Computed values

r²SCAN+rVV10 predicts that Mg2HgZn3Te6 (P3m1, #156) has a formation energy of -0.61 eV/atom.

r²SCAN+U gives Ag2MgMnO4 (P2/m, #10) (temperature: 300 K) a frequency below which heat is carried (50%) of 91 cm-1 and a frequency below which heat is carried (90%) of 287 cm-1.

r²SCAN+U shifted to the HSE06 gap gives Sr2ZrVO6 (P-1, #2) a calculated onset above band gap of 0.12 eV, an onset of direct absorption at 10 per μm of 4.31 eV, a direct absorption at 589 nm of 0.00 per μm and an efficiency of an ideal solar cell 0.5 μm thick by direct absorption of 9.4 %.

hybrid DFT (HSE06) predicts that the S_O–Sn_Ga pair in β-Ga2O3 (C2/m, #12) (remark: shallow levels aren't counted) has a lowest stable charge of 1 e.

DFT (r2SCAN) gives the (101) surface of Hf2CuSi4 (Cmcm) a surface energy of 1.90 J/m2.

DFT (r2SCAN) gives VGeO4 (I-4, #82) a net magnetic moment of 0.17 μB/atom.

r²SCAN+rVV10 gives CsScCl2F2 (P4/mmm, #123) an electron density of states mass of 5.7 m_e, an effective density of conduction states at 300 K of 3.5e+20 per cm³, a distance to the next conduction band of 0.00 eV, a hole mass of 2.8 m_e, a hole density of states mass of 4.7 m_e and an effective density of valence states at 300 K of 2.6e+20 per cm³.

DFT (r2SCAN) predicts that L12 TaRh3 has a net magnetic moment of 0.00 μB/atom.

r²SCAN+rVV10 predicts that InSbCl6 (P3) has a volume of 28.1 Å³/atom.

r²SCAN+rVV10 predicts that KTh2Se6 (Immm) has a reflectance (450 nm) of 23 %, a reflectance (550 nm) of 29 %, a reflectance (633 nm) of 34 % and a reflectance (650 nm) of 34 %.

r²SCAN+rVV10 predicts that Pnma LaRhO3(001) on F-43m GaAs(110) has a work of separation of 1.81 J/m², a shortest distance across of 1.89 Å and an interface dipole of -0.528 eV.

DFT-PBEsol gives WCoPt (Imm2, #44) (under uniaxial strain of +2% in the [010] direction, other dimensions fixed) a lowest optical phonon at the zone centre (negative if imaginary) of 116.8 cm⁻¹.

DFT (r2SCAN) predicts that CaMg8Ag4 (I4/mmm, #139) has a colour CIELAB (L*) of 90, a colour CIELAB (a*) of 1, a colour CIELAB (b*) of 6 and a colour CIELAB (C*) of 6.

DFT-PBEsol gives a (10-10)-oriented surface of NiPo (P63/mmc, #194) (film 3.6 angstroms in thickness) a surface energy of 0.64 J/m2.

r²SCAN+rVV10 gives Cs7Np3O6Cl12 (I-43d) a site moments (O) of -0.05 μB.

DFT (r2SCAN) predicts that HfTi2V (P4/mmm, #123) has a shear modulus of 52.7 GPa, a Young's modulus of 137 GPa, a Poisson ratio of 0.30, a density of 7.50 g/cm³, a hydrostatic bulk modulus of 112 GPa and a universal anisotropy index of 0.25.